DFT results

According to DFT-r2SCAN, Dy2O2S in P-3m1 has a mean longitudinal polar phonon of 58 meV.
According to DFT-r2SCAN, LiKS in P63/mmc has a magnetic moment of 0.00 μB per atom.
At the SevenNet-0 (machine-learned potential) level, Al3GaTlAs5 in Imm2 shows a shear modulus (Hill average) of 22.68 GPa, a Young's modulus (Hill average) of 60.36 GPa, a Poisson's ratio (Hill average) of 0.331, a longitudinal speed of sound in a polycrystal of 4.341 km/s, a transverse speed of sound in a polycrystal of 2.183 km/s and an elastic Debye temperature of 247.8 K.
According to PET-OMat-S (machine-learned potential), Ir2VTa in I-4m2 has a lowest optical phonon at the zone centre (negative if imaginary) of 105.8 cm⁻¹.
According to DFT-r2SCAN, the 119Sn Mössbauer spectrum of SnBi2CaO6 in R3 has an isomer shift against CaSnO3 or SnO2 (Sn) of 0.22 mm/s, a quadrupole splitting (Sn) of -0.26 mm/s, a field gradient Vzz (Sn) of 3.13 ×10²¹ V/m² and a field gradient's asymmetry (Sn) of 0.00.
At the DFT-HSE06 level, AgPdLu2 in P4/mmm shows a density of states within about 0.2 eV of the Fermi level of 0.441 states/eV per atom.
At the r2SCAN+rVV10 level, aluminum monotelluride in P63/mmc (at a temperature of 600 K) shows a lattice thermal conductivity (a) of 11 W/(m K), a lattice thermal conductivity (b) of 11 W/(m K) and a lattice thermal conductivity (c) of 0.83 W/(m K).
At the r2SCAN+rVV10 level, amorphous Sb33As17Se50 (remark: a learned potential made the glass) shows a harmonic heat capacity (100 K) of 0.203 J/(g K), a harmonic heat capacity (150 K) of 0.235 J/(g K), a harmonic heat capacity (200 K) of 0.249 J/(g K), a harmonic heat capacity (250 K) of 0.256 J/(g K), a harmonic heat capacity (300 K) of 0.260 J/(g K) and a harmonic heat capacity (400 K) of 0.264 J/(g K).
At the PET-OMat-S (machine-learned potential) level, CoAu2CuSn2 in Immm (+1.5% uniaxial strain along [100]) (remark: not the ground state; without LO-TO splitting) shows a highest zone-center phonon of 181 cm⁻¹.
At the DFT-r2SCAN level, IrBaAsF in P4/nmm shows a bulk modulus of 87 GPa.
According to DFT-r2SCAN, Rh7B3 in P63mc has an electrons per atom (filled shells, Rh 4d) of 8.2, a band centre from the Fermi level (filled shells, Rh 4d) of -3.04 eV, an electrons per atom (filled shells, B 2p) of 2.3 and a band centre from the Fermi level (filled shells, B 2p) of -4.84 eV.
At the r2SCAN+rVV10 with HSE06 band edges level, mercury on the copper site (Hg_Cu) in AlHg2CuSe4 in I-4 (at the defect's most favorable μ limit) shows a formation energy with Fermi level at valence band top (charge +1) of -0.40 eV and a formation energy with Fermi level at valence band top (charge 0) of 0.47 eV.
According to r2SCAN+rVV10 with HSE06 band edges, a magnesium atom occupying a tin lattice site (Mg_Sn) in α-tin selenide (at the defect's most favorable μ limit) has a formation energy with Fermi level at valence band top (charge 0) of 0.91 eV.
According to r2SCAN+rVV10, Fm-3m Fe3Si(111) on P-6m2 InSe(0001) has a shortest distance across of 2.38 Å and an interface dipole of -1.56 eV.
At the DFT-HSE06 level, Cr5Ta3 in Cmmm shows a computed band gap of 0.00 eV.
According to DFT-r2SCAN, Cu2Sr3 in R-3 has a states at the Fermi level of 0.61 per eV per atom.